DFT results

DFT (r2SCAN) run on stannite-type copper zinc tin selenide (remark: may be too low, without LO-TO splitting) finished: highest phonon frequency = 243 cm-1
r2SCAN+U run on IrCrF6 (space group R-3) finished: highest phonon frequency = 651 cm-1, highest longitudinal phonon frequency at gamma = 622 cm-1, mean phonon frequency = 329 cm-1, Debye temperature of the mean phonon frequency = 632 K, widest phonon gap = 55 cm-1, zero point energy = 61.2 meV/atom
r2SCAN+rVV10 run on GaMnAg2Se4 (space group I-4) finished: highest phonon frequency = 245 cm-1, mean phonon frequency = 136 cm-1, Debye temperature of the mean phonon frequency = 260 K, widest phonon gap = 37 cm-1, zero point energy = 25.2 meV/atom, isochoric specific heat at 298 K = 0.291 J/(g K)
DFT (r2SCAN) run on calcium tantalum oxynitride (CaTaO2N) (space group Pmc21) finished: highest phonon frequency = 1009 cm-1, highest longitudinal phonon frequency at gamma = 1009 cm-1, mean phonon frequency = 344 cm-1, Debye temperature of the mean phonon frequency = 661 K, widest phonon gap = 0 cm-1, zero point energy = 64.0 meV/atom
DFT (r2SCAN) run on Heusler GaTiNi2 finished: highest phonon frequency = 278 cm-1, mean phonon frequency = 175 cm-1, Debye temperature of the mean phonon frequency = 336 K, widest phonon gap = 22 cm-1, zero point energy = 32.5 meV/atom, isochoric specific heat at 298 K = 0.397 J/(g K)
DFT (r2SCAN) run on LuGG garnet finished: highest phonon frequency = 764 cm-1, mean phonon frequency = 361 cm-1, Debye temperature of the mean phonon frequency = 693 K, widest phonon gap = 24 cm-1, zero point energy = 67.2 meV/atom, isochoric specific heat at 298 K = 0.356 J/(g K)
DFT (r2SCAN) run on Ba2CuAs2O8 (space group C2/m) finished: highest phonon frequency = 911 cm-1, highest longitudinal phonon frequency at gamma = 905 cm-1, mean phonon frequency = 350 cm-1, Debye temperature of the mean phonon frequency = 671 K, widest phonon gap = 212 cm-1, zero point energy = 65.1 meV/atom
r2SCAN+rVV10 run on SnMnCu2Te3S (space group Cm) (remark: may be too low, without LO-TO splitting) finished: highest phonon frequency = 302 cm-1